Calculated properties

crystal & symmetry & system & functional & remark & result \\
\hline
orthorhombic yttrium trifluoride & Pnma, no. 62 & sulfur substitutional on fluorine (SF), on the 4c site with fractional coordinates (0.48, 0.25, 0.91) & r2SCAN with HSE06 band edges & further charges may be stable & zero phonon line (hole capture at charge -1) 5.25 eV; relaxation energy (hole capture at charge -1) 1.29 eV; mean phonon energy (hole capture at charge -1) 47 meV; lower bound on the Huang Rhys factor (hole capture at charge -1) 27.5; classical barrier to nonradiative capture (hole capture at charge -1) 3.05 eV; emission peak if radiative (hole capture at charge -1) 3.96 eV \\
Zr3O3N2 & Cmcm & Cl on O's site, site 8f at 0 0.04 0.12 & r2SCAN with HSE06 band edges & - & zero phonon line (hole capture at charge 0) 3.43 eV; relaxation energy (hole capture at charge 0) 0.92 eV; mean phonon energy (hole capture at charge 0) 49 meV; lower bound on the Huang Rhys factor (hole capture at charge 0) 18.7; classical barrier to nonradiative capture (hole capture at charge 0) 1.70 eV; emission peak if radiative (hole capture at charge 0) 2.51 eV \\
2H-molybdenum disulphide & - & nickel interstitial defect (Ni$_{\mathrm{i}}$) & r2SCAN+rVV10 with HSE06 band edges & further charges may be stable & zero phonon line (electron capture at charge +1) 1.31 eV; relaxation energy (electron capture at charge +1) 0.03 eV; emission peak if radiative (electron capture at charge +1) 1.29 eV; emission width at 300 K (electron capture at charge +1) 0.09 eV \\
calcium metagermanate perovskite & Pnma, no. 62 & antisite calcium on the germanium sublattice (CaGe) & r2SCAN with HSE06 band edges & further charges may be stable & zero phonon line (electron capture at charge -1) 2.37 eV; relaxation energy (electron capture at charge -1) 1.47 eV; mean phonon energy (electron capture at charge -1) 64 meV; lower bound on the Huang Rhys factor (electron capture at charge -1) 23.1; classical barrier to nonradiative capture (electron capture at charge -1) 0.14 eV; emission peak if radiative (electron capture at charge -1) 0.90 eV \\
tetragonal InAlN$_{2}$ & I-42d, no. 122 & nickel substitutional on indium (NiIn) & r2SCAN with HSE06 band edges & - & zero phonon line (electron capture at charge +1) 2.00 eV; relaxation energy (electron capture at charge +1) 0.42 eV; mean phonon energy (electron capture at charge +1) 72 meV; lower bound on the Huang Rhys factor (electron capture at charge +1) 5.8; classical barrier to nonradiative capture (electron capture at charge +1) 1.51 eV; emission peak if radiative (electron capture at charge +1) 1.59 eV \\
rhombohedral HgCd$_{2}$O$_{3}$ & R-3m, no. 166 & cadmium vacancy (VCd) & r2SCAN with HSE06 band edges & further charges may be stable & zero phonon line (electron capture at charge +2) 0.72 eV; relaxation energy (electron capture at charge +2) 0.80 eV; mean phonon energy (electron capture at charge +2) 42 meV; lower bound on the Huang Rhys factor (electron capture at charge +2) 19.0; classical barrier to nonradiative capture (electron capture at charge +2) 0.00 eV \\
monoclinic InNbO$_{4}$ (indium niobate) & P2/c, no. 13 & oxygen vacancy (VO), on the 4g position, fractional coordinates 0.24, 0.12, 0.6 & r2SCAN with HSE06 band edges & further charges may be stable & zero phonon line (hole capture at charge 0) 3.16 eV; relaxation energy (hole capture at charge 0) 1.09 eV; mean phonon energy (hole capture at charge 0) 47 meV; lower bound on the Huang Rhys factor (hole capture at charge 0) 22.9; classical barrier to nonradiative capture (hole capture at charge 0) 0.99 eV; emission peak if radiative (hole capture at charge 0) 2.08 eV \\
Ag3SbSe2S2 & C2 & Sb on Ag's site, site 2a at 0 0 0 & r2SCAN+rVV10 with HSE06 band edges & further charges may be stable; From another starting structure this defect rearranged the whole cell, so a lower form exists, its energies are upper limits, and its levels may be wrong & zero phonon line (electron capture at charge +2) 0.63 eV; relaxation energy (electron capture at charge +2) 0.19 eV; mean phonon energy (electron capture at charge +2) 14 meV; lower bound on the Huang Rhys factor (electron capture at charge +2) 13.2; classical barrier to nonradiative capture (electron capture at charge +2) 0.26 eV; emission peak if radiative (electron capture at charge +2) 0.44 eV \\